cinnabar-type HgSe (P3221) | MACE-MPA-0+D3(BJ) (machine-learned potential) | unit cell volume (6 atoms): 157.9 Å³
WSTe (No. 160) | PET-MAD-S 1.6+D3(BJ) (machine-learned potential) | unit cell volume (hexagonal axes): 190.1 Å³ | number of atoms in the cell: 9 | volume per atom: 21.12 Å³
Cd5PbS6 (No. 12) | GGA-PBEsol | unit cell volume (24 atoms): 493.8 Å³
Mg5CdHg2Se8 (No. 8) | GGA-PBEsol | unit cell volume: 865.7 Å³ | number of formula units Z: 2 | volume per atom: 27.05 Å³
Ti3Sn (No. 221) | r²SCAN+SOC | unit cell volume (4 atoms): 71.67 Å³
Li2PtH6 (No. 225) | DFT-LDA | unit cell volume (Z = 4): 277.3 Å³ | volume per atom: 7.703 Å³
Ga2AlP3 (No. 156) | rev-vdW-DF2 | unit cell volume (6 atoms): 125.1 Å³
Zn3Mn5O8 (No. 5) | GGA-PBE | unit cell volume: 404.8 Å³ | number of atoms in the cell: 32
zinc-blende WC | PET-OMat-S (machine-learned potential) | unit cell volume: 103.9 Å³ | number of atoms in the cell: 8
IrAl3 (No. 194) | GGA-PBEsol | unit cell volume: 122.0 Å³ | number of formula units Z: 2
CoSbS (No. 198) | r2SCAN meta-GGA | unit cell volume: 198.4 Å³ | number of formula units Z: 4
RbAgPtF6 (No. 149) | r2SCAN meta-GGA | unit cell volume: 173.6 Å³ | number of atoms in the cell: 9
alpha-LiMgP | r2SCAN meta-GGA | unit cell volume: 214.7 Å³ | number of atoms in the cell: 12 | volume per atom: 17.89 Å³
Sc3AlSi2 (No. 71) | HSE06 hybrid DFT | unit cell volume: 224.5 Å³ | number of atoms in the cell: 12 | volume per atom: 18.71 Å³
NbCd2 (No. 191) | HSE06 hybrid DFT | unit cell volume (3 atoms): 58.43 Å³
ordered Sn0.25Ge0.75 (No. 8) | GGA-PBE | unit cell volume: 216.0 Å³ | number of atoms in the cell: 8
PbZrO4 (No. 18) | r2SCAN meta-GGA | unit cell volume: 153.5 Å³ | number of atoms in the cell: 12 | volume per atom: 12.79 Å³
Al2Ga2PAs3 (No. 160) | GGA-PBEsol | unit cell volume (hexagonal axes): 531.7 Å³ | number of atoms in the cell: 24 | volume per atom: 22.16 Å³
K2Ca9Ni6Ru18P24 (No. 99) | r2SCAN meta-GGA | unit cell volume (Z = 1): 972.9 Å³ | volume per atom: 16.49 Å³
Ga4Se3STe2 (No. 8) | HSE06 hybrid DFT | unit cell volume (20 atoms): 569.4 Å³
MgGeO3 (C2/m) | optB88-vdW | unit cell volume: 211.4 Å³ | number of atoms in the cell: 20
CdSb2 (I4122) | r2SCAN meta-GGA | unit cell volume (12 atoms): 385.3 Å³
Mg4N2Te (No. 227) | r²SCAN+rVV10 | unit cell volume: 943.6 Å³ | number of atoms in the cell: 56
GdPd3B (No. 221) | r2SCAN meta-GGA (remark: doubtful) | unit cell volume (5 atoms): 80.14 Å³ | volume per atom: 16.03 Å³
La2AsTe (R-3m) | MS-B86bl | unit cell volume (hexagonal axes, Z = 3): 380.5 Å³
CTe2 (No. 136) | optPBE-vdW | unit cell volume (Z = 2): 234.4 Å³
Cs3LaF6 (No. 225) | GGA-PBE | unit cell volume (40 atoms): 1116 Å³
AuScS2 (No. 166) | r2SCAN meta-GGA | unit cell volume (hexagonal axes, 12 atoms): 272.9 Å³
Na2CaMnP2O8 (No. 164) | GGA-PBEsol | unit cell volume: 162.4 Å³ | number of atoms in the cell: 14
V6MoFe5 (No. 71) | r2SCAN meta-GGA | unit cell volume: 311.3 Å³ | number of formula units Z: 2
K2AgVSe4 (No. 70) | GGA-PBE | unit cell volume: 1932 Å³ | number of atoms in the cell: 64 | volume per atom: 30.19 Å³
K2PuCl6 (No. 12) | PET-OMat-S (machine-learned potential) | unit cell volume: 610.3 Å³ | number of formula units Z: 2